Simulation summary

Bi₄ZnCe₂ (No. 115) | r2SCAN | ρ_calc 9.30 g/cm^3 | energy relative to competing phases 4 meV per atom | energy of cohesion 3.33 eV per atom | electronic density of states at the Fermi level N(EF) 0.40 per eV per atom
amorphous 46.8HfO₂–21.3La₂O₃–20.6Al₂O₃–11.3SiO₂ (mol%) | r2SCAN+rVV10 (remark: a learned potential made the glass) | density d 6.24 g/cm^3
a-Ge₃₅Sb₂₆Se₃₉ | r2SCAN+rVV10 (remark: a learned potential made the glass) | density d 5.20 g/cm^3
Zr₂Sc₃Si₃ (No. 193) | r2SCAN | ρ_calc 4.24 g/cm^3 | energy relative to competing phases 50 meV per atom | energy of cohesion 5.47 eV per atom | electronic density of states at the Fermi level N(EF) 0.84 per eV per atom
Ta₂Zr₂LiC₃O₂ (No. 156) | r2SCAN | ρ_calc 8.80 g/cm^3 | energy relative to competing phases 46 meV per atom | energy of cohesion 7.40 eV per atom | electronic density of states at the Fermi level N(EF) 0.27 per eV per atom
amorphous 46La₂O₃–40Nb₂O₅–14Al₂O₃ (mol%) | r2SCAN+rVV10 (remark: a learned potential made the glass) | volumetric mass density 5.328 g/cm^3 | Young's modulus 87.235 GPa | average cation coordination number 6.289 | avg. bond length 2.243 Å | ΔE_form -3.353 eV per atom
Hf₃Sc (No. 194) | r2SCAN | ρ_calc 10.69 g/cm^3 | energy relative to competing phases 13 meV per atom | energy of cohesion 5.82 eV per atom | electronic density of states at the Fermi level N(EF) 0.62 per eV per atom
SnZnCu₄ (No. 216) | r2SCAN | ρ_calc 8.82 g/cm^3 | energy relative to competing phases 77 meV per atom | energy of cohesion 3.36 eV per atom | electronic density of states at the Fermi level N(EF) 0.20 per eV per atom
PbTi₃C₂ (No. 194) | r2SCAN | ρ_calc 7.58 g/cm^3 | energy relative to competing phases -17 meV per atom | energy of cohesion 6.16 eV per atom | electronic density of states at the Fermi level N(EF) 0.34 per eV per atom
Y₆AlMgC₂ (No. 123), 1/1 superlattice | r2SCAN | ρ_calc 4.188 g/cm^3 | average nearest-neighbor distance 2.666 Å | unit-cell parameter a 4.923 Å | cell length c 9.958 Å | average distance d_avg from Mg to the 12 nearest atoms 3.539 Å | average distance d_avg from Al to the 12 nearest atoms 3.450 Å
MgSiO3 (C2/m) | r2SCAN | ρ_calc 3.37 g/cm^3 | energy relative to competing phases 75 meV per atom | energy of cohesion 5.97 eV per atom [observed: MgSiO3 (enstatite (orthorhombic), Pbca): density 3.18 g/cm³ (synthetic)]
In₂₆CdP₂₆Se (No. 216), spin polarisation off | r2SCAN | ρ_calc 4.73 g/cm^3 | energy of cohesion 3.23 eV per atom
MoMgF₆ (No. 148) | r2SCAN+U | ρ_calc 3.67 g/cm^3 | energy relative to competing phases -35 meV per atom
Fe₂₄AsSe₃S₂₀ (No. 35) | r2SCAN | ρ_calc 3.98 g/cm^3 | electronic density of states at the Fermi level N(EF) 0.23 per eV per atom
In9Ga2Bi (P4/mmm) | r2SCAN (remark: elastically unstable) | ρ_calc 7.46 g/cm^3
HfTaCoNiSi2 (R3m) | r2SCAN | ρ_calc 9.71 g/cm^3 | energy relative to competing phases 78 meV per atom | energy of cohesion 6.22 eV per atom
amorphous Ge14Se86 | r2SCAN+rVV10 (remark: a learned potential made the glass) | volumetric mass density 4.182 g/cm^3 | Young's modulus 12.501 GPa | average coordination number 2.277 | avg. bond length 2.370 Å | ΔE_form -0.036 eV per atom
Bi₃ScSe₄Te₂ (No. 8) | rev-vdW-DF2 | ρ_calc 6.912 g/cm^3 | average nearest-neighbor distance 2.853 Å | unit-cell parameter a 19.77 Å | unit cell dimension b 4.149 Å | cell length c 7.327 Å | β angle of the conventional unit cell 96.45 degrees
amorphous Ge36As14Se50 | a learned potential | volumetric mass density 4.476 g/cm^3 | total atom concentration 35.409 atoms/nm³ | average coordination number 2.880
Be₂Ni₃CoMnSi (No. 129) | r2SCAN | ρ_calc 6.98 g/cm^3 | energy relative to competing phases 45 meV per atom | energy of cohesion 4.71 eV per atom | electronic density of states at the Fermi level N(EF) 0.41 per eV per atom
CuNaSi₆As₆ (No. 10) | r2SCAN | ρ_calc 3.40 g/cm^3 | energy relative to competing phases 62 meV per atom | energy of cohesion 3.72 eV per atom
WIrO₅ (No. 62) | r2SCAN+rVV10 | ρ_calc 7.51 g/cm^3 | energy relative to competing phases 250 meV per atom | energy of cohesion 5.83 eV per atom | electronic density of states at the Fermi level N(EF) 0.25 per eV per atom
ZnMg (R-3m) | r2SCAN | ρ_calc 4.040 g/cm^3 | average nearest-neighbor distance 2.755 Å | unit-cell parameter a 3.059 Å | cell length c 27.29 Å | average nearest-neighbor distance at the 12-coordinate Mg site 3.035 Å
ThAl₂CaO₆ (No. 26) | r2SCAN | ρ_calc 6.64 g/cm^3 | energy relative to competing phases 35 meV per atom | energy of cohesion 6.78 eV per atom
VAlMgS₄ (No. 74) | r2SCAN | ρ_calc 2.87 g/cm^3
Ag3MoO3F3 (R3) | r2SCAN | ρ_calc 6.28 g/cm^3 | energy relative to competing phases -23 meV per atom | energy of cohesion 4.12 eV per atom
Cu3Zn (Pm-3m) | r2SCAN | ρ_calc 8.93 g/cm^3 | energy relative to competing phases -5 meV per atom | energy of cohesion 3.36 eV per atom | electronic density of states at the Fermi level N(EF) 0.28 per eV per atom
SnInNb (No. 127) | r2SCAN | ρ_calc 7.54 g/cm^3 | energy relative to competing phases 94 meV per atom | energy of cohesion 4.07 eV per atom | electronic density of states at the Fermi level N(EF) 0.34 per eV per atom
OsLaO₄ (No. 14) | r2SCAN | ρ_calc 8.22 g/cm^3 | energy relative to competing phases 3 meV per atom | energy of cohesion 6.20 eV per atom
rhombohedral FeBiO₃ (No. 161) | r2SCAN+U | ρ_calc 8.29 g/cm^3 | energy relative to competing phases 4 meV per atom [observed: density 8.4 g/cm³]
Pt2BiSb (P-6m2) | r2SCAN+rVV10 | ρ_calc 13.79 g/cm^3 | energy relative to competing phases 23 meV per atom | energy of cohesion 4.73 eV per atom | electronic density of states at the Fermi level N(EF) 0.46 per eV per atom
Be₂Si₂AsP₃ (No. 5) | r2SCAN | ρ_calc 2.92 g/cm^3 | energy relative to competing phases 4 meV per atom | energy of cohesion 4.15 eV per atom